Simulation summary

Formula; Space group; Case; Functional; Remark; Result
ScInTeS5; P1, #1; -; DFT-r2SCAN; doubtful: it includes the strain energy of another functional's geometry; formation energy -0.81 eV/atom
Fe2PtNi3; P4/mmm; -1.6% biaxial strain in the (001) plane; PBEsol+DMFT; -; "largest lasting moment of a d shell in the paramagnet 2.266 μB; largest instantaneous moment of a d shell 2.614 μB"
Na5VO4F2; Amm2, #38; -; DFT-HSE06; -; "calculated least direct gap 5.61 eV; calculated band gap with spin-orbit coupling 5.61 eV"
CaLaAgTe3(010) slab; P2_1/m, #11; thickness t = 8.7 Å; DFT-HSE06; -; calculated smallest direct gap 1.788 eV
Gd2WO6; C2/c, #15; -; r2SCAN shifted to the HSE06 gap; -; "onset of direct absorption at 1 per μm 4.60 eV; calculated onset above band gap 0.49 eV; onset of direct absorption at 10 per μm 5.09 eV; direct absorption at 589 nm 0.00 per μm; efficiency of an ideal solar cell 0.5 μm thick by direct absorption 0.0 %"
PbPdO2; Imma, #74; hole transport; HSE06 + spin-orbit coupling; -; "Seebeck coefficient at 600 K (doping 1e+18 per cm³) 468 μV/K; Seebeck coefficient at 600 K (doping 1e+19 per cm³) 273 μV/K; Seebeck coefficient at 600 K (doping 1e+20 per cm³) 109 μV/K"
La3Cu2Ga4; Cm, #8; -; DFT-r2SCAN; -; resistivity times mean free path along worst axis 44.1 ×10⁻¹⁶ Ω m²
Sc2STe2; Cm; sheet, 2 layers; r2SCAN+D3(BJ); -; cleavage energy 0.34 J/m2
MoPt; Pmma; -1.5% biaxial strain in the (001) plane; DFT-r2SCAN; -; volume 14.8 Å³/atom
Hf5Fe4Ag; P4/mmm, #123; -; DFT-r2SCAN; -; Curie Weiss temperature 437 K
ZrTiRh; Imma; -; DFT-r2SCAN; -; volume 17.4 Å³/atom
cubic Laves phase YbIr2; -; 193Ir Mössbauer spectrum; DFT-r2SCAN; -; isomer shift against Ir metal (Ir) 1.21 mm/s
CrAu4; I4/m, #87; -; r2SCAN+rVV10; -; formation energy -0.07 eV/atom
Ba2HfAs3; Cmcm; -; r2SCAN+rVV10; -; "unscreened plasma energy of free electrons 2.76 eV; least unscreened plasma energy over polarisations 0.41 eV; lowest plasmon 10.63 eV; sunlight absorbed by an opaque piece 64 %; daylight through a 10 nm film 48 %; width of hyperbolic range 0.72 eV"
Hf3Pt3Zn2; P6_3/mcm, #193; -; DFT-r2SCAN; -; "states at the Fermi level per eV per atom of its element (Hf 5d) 0.90; states at the Fermi level per eV per atom of its element (Pt 5d) 0.20; states at the Fermi level per eV per atom of its element (Zn 3d) 0.010"
FeIr; C2/m; -; DFT-r2SCAN; -; "shear modulus 108 GPa; Young's modulus 281 GPa; Poisson ratio 0.31; density 15.5 g/cm³; hydrostatic bulk modulus 240 GPa; universal anisotropy index 0.28"
helvine (Be3Mn4Si3O12S); -; -; r2SCAN+U; -; "mean Bader basin volume (Be) 1.4 Å³; mean Bader basin volume (Mn) 12.8 Å³; mean Bader basin volume (Si) 2.8 Å³; mean Bader basin volume (O) 15.6 Å³; mean Bader basin volume (S) 34.4 Å³"
Hf4CN3(100) slab; Pm-3m, #221; outermost layer Hf2CN, subsurface Hf2N2; DFT-r2SCAN; -; work function 2.69 eV
EuMg3SiN4; I4_1/a, #88; -; DFT-r2SCAN; -; "electrons per atom (filled shells, N 2p) 4.7; band centre from the valence band top (filled shells, N 2p) -4.57 eV"
Ge4S2SeTe; C2/m, #12; -; DFT-r2SCAN; doubtful: the gap is so narrow that the bands may be inverted; hole mass (harmonic mean over directions) 0.029 m_e
BaRhPdSb2(100) slab; P4/nmm, #129; thickness t = 9.4 Å; DFT-r2SCAN; -; "mean distance to the nearest neighbour 2.753 Å; distance between the film's outermost nuclei 7.385 Å; shortest distance between two atoms 2.574 Å"
CdMnCrS4; Imma, #74; -; DFT-r2SCAN; -; "plasma frequency 1.63 eV; rms Fermi velocity 2.79 ×10⁵ m/s; resistivity times mean free path 55.0 ×10⁻¹⁶ Ω m²; lowest plasma frequency 1.32 eV; highest plasma frequency 1.81 eV; resistivity times mean free path along best axis 46.8 ×10⁻¹⁶ Ω m²"
CaRhIrP2; P3_221, #154; -; DFT-r2SCAN; -; cohesive energy with spin-orbit coupling 5.17 eV/atom
MgZnSe2; I-42d, #122; Tb replacing Zn, in the growth limit that most favours this defect; r2SCAN+rVV10 with HSE06 band edges; further charges may be stable; "formation energy with Fermi level at valence band top (charge +1) -0.52 eV; formation energy with Fermi level at valence band top (charge -1) 5.33 eV"
ScGeTe3; P2_1/m, #11; -; r2SCAN+rVV10; -; "unscreened plasma energy of free electrons 2.10 eV; least unscreened plasma energy over polarisations 1.43 eV; lowest plasmon 16.59 eV; sunlight absorbed by an opaque piece 57 %; daylight through a 10 nm film 28 %; width of hyperbolic range 0.00 eV"
Mg4Sn3GeAs8; P1, #1; uniaxial [001] strain of +2%; DFT (LDA); -; electron effective mass 0.05 m_e
HfGa2; P6/mmm, #191; -; DFT (LDA); -; "density of states within about 0.2 eV of the Fermi level 0.184 states/eV per atom; mean Fermi velocity 5.159 10⁵ m/s"
ScRh4ZnAl2; P4/mmm, #123; -; DFT-r2SCAN; -; "field gradient Vzz (Zn) 0.25 ×10²¹ V/m²; field gradient's asymmetry (Zn) 0.00; quadrupole coupling size (Zn) 0.748 MHz; highest NQR line (Zn) 0.224 MHz"
Si; -; substitutional Bi atom paired with interstitial Si; DFT-r2SCAN; -; "transition level above valence band (+3/+1) 0.13 eV; transition level above valence band (+1/0) 0.49 eV; transition level above valence band (0/-1) 0.65 eV"
Ca2P2Se6; P2_1/c, #14; -; DFT-r2SCAN; -; "mean phonon frequency (Ca) 137 cm-1; mean phonon frequency (P) 387 cm-1; mean phonon frequency (Se) 133 cm-1"
Sr3Au9Sn2; Immm, #71; -; DFT-r2SCAN; -; "absorption of a small sphere in water (400 to 700 nm) 24 μm²/μm³; absorption of a small sphere in water (700 to 1350 nm) 3.9 μm²/μm³"
LaIr2Si2; I4/mmm; (103) surface; DFT-r2SCAN; -; work function 3.82 eV